cubic NiIr₂Te₄ (space group Fd3̄m, No. 227) was studied in DFT (r2SCAN), where its E above hull equals 2 meV/atom, its E_coh equals 4.29 eV/atom, its total density of states (TDOS) at EF equals 0.24 per eV per atom, its bare electronic specific heat coefficient γ equals 4.06 mJ/(mol K²), its density equals 9.83 g/cm^3 and its formation energy per atom including spin-orbit coupling equals -0.280 eV/atom. FePd12Cu3 (space group P4/mmm) was studied in DFT (r2SCAN), where its E above hull equals 20 meV/atom, its E_coh equals 4.18 eV/atom, its total density of states (TDOS) at EF equals 0.95 per eV per atom, its bare electronic specific heat coefficient γ equals 35.7 mJ/(mol K²) and its density equals 11.14 g/cm^3. Within DFT (r2SCAN), AgCu2Pt (space group P-6m2) is found to have an entropy at 298.15 K of 155.12 J/(mol K). Within r2SCAN+rVV10, orthorhombic MnInSn₂Se₅ (space group Cmc2₁, No. 36) is found to have an E above hull of 69 meV/atom, an E_coh of 3.51 eV/atom, a total density of states (TDOS) at EF of 0.15 per eV per atom, a bare electronic specific heat coefficient γ of 3.15 mJ/(mol K²), a density of 5.60 g/cm^3 and a formation energy per atom including spin-orbit coupling of -0.557 eV/atom. Within DFT (r2SCAN), monoclinic La₂NbN₃ (space group C2/c, No. 15) is found to have an E above hull of 21 meV/atom, an E_coh of 6.24 eV/atom, a total density of states (TDOS) at EF of 0.19 per eV per atom, a bare electronic specific heat coefficient γ of 2.70 mJ/(mol K²) and a density of 6.88 g/cm^3. Within DFT (r2SCAN), orthorhombic ZrCrSi (space group Pnma, No. 62) is found to have a constant-volume heat capacity (Cv, 50 K) of 10.8 J/(mol K), a constant-volume heat capacity (Cv, 100 K) of 34.8 J/(mol K), a constant-volume heat capacity (Cv, 200 K) of 58.8 J/(mol K), a constant-volume heat capacity (Cv, 298 K) of 66.9 J/(mol K), a constant-volume heat capacity (Cv, 600 K) of 72.6 J/(mol K) and a constant-volume heat capacity (Cv, 1000 K) of 74.1 J/(mol K). FeRh6Cu (space group P4/mmm) was studied in DFT (r2SCAN), where its E above hull equals 51 meV/atom, its E_coh equals 5.17 eV/atom, its total density of states (TDOS) at EF equals 1.00 per eV per atom, its bare electronic specific heat coefficient γ equals 18.88 mJ/(mol K²) and its density equals 11.41 g/cm^3. cubic ScFe₄P₁₂ (space group Im3̄, No. 204) was studied in DFT (r2SCAN), where its E above hull equals 71 meV/atom, its E_coh equals 4.20 eV/atom, its total density of states (TDOS) at EF equals 0.37 per eV per atom, its bare electronic specific heat coefficient γ equals 14.6 mJ/(mol K²) and its density equals 4.62 g/cm^3.